Computed values

At the DFT-LDA level, cubic CdCsCl3 shows a unit cell volume of 133.2 Å³, a number of atoms in the cell of 5 and a volume per atom of 26.63 Å³.